First-principles data

When Hf2N (space group Pnnm) is calculated with r2SCAN+rVV10, the net moment per formula unit is 0.00 μB.

We ran r2SCAN+U on Al2Ni9O12 (space group C2/m) and found that its total spin moment is 0.00 μB per formula unit.